Calculated properties

## PaMnH6 (space group R-3m, No. 166)
r2SCAN meta-GGA results
distance to the convex hull: 0.0 meV atom⁻¹
cohesive energy of the solid: 3.22 eV atom⁻¹
crystal density: 8.65 g cm⁻³
ΔHf (incl. SOC): -0.269 eV atom⁻¹

## CaAg2GeS4 (space group I-42m, No. 121)
r2SCAN meta-GGA results
distance to the convex hull: 37 meV atom⁻¹
cohesive energy of the solid: 3.75 eV atom⁻¹
crystal density: 4.38 g cm⁻³

## Rb2Pu3OsO12 (space group P-1, No. 2)
r2SCAN+U results
distance to the convex hull: 78 meV atom⁻¹
crystal density: 7.63 g cm⁻³

## Bi8AuAsCl9 (space group P21/c, No. 14)
r2SCAN+rVV10 results
distance to the convex hull: 0.0 meV atom⁻¹
cohesive energy of the solid: 2.85 eV atom⁻¹
crystal density: 6.99 g cm⁻³
ΔHf (incl. SOC): -0.745 eV atom⁻¹

## Ba2NpO5 (space group C2/c)
r2SCAN+U results
distance to the convex hull: 0.0 meV atom⁻¹
crystal density: 6.81 g cm⁻³

## CsRbNa2Br4 (space group P2/m)
r2SCAN+rVV10 results
distance to the convex hull: 52 meV atom⁻¹
cohesive energy of the solid: 3.08 eV atom⁻¹
crystal density: 3.60 g cm⁻³

## Tl2VCl5F (space group I4mm, No. 107)
r2SCAN+U+rVV10 results
distance to the convex hull: 18 meV atom⁻¹
crystal density: 4.99 g cm⁻³
ΔHf (incl. SOC): -1.464 eV atom⁻¹

## C5H5N3O4 (space group P21/c)
r2SCAN+rVV10 results
distance to the convex hull: 341 meV atom⁻¹
cohesive energy of the solid: 4.83 eV atom⁻¹
crystal density: 1.85 g cm⁻³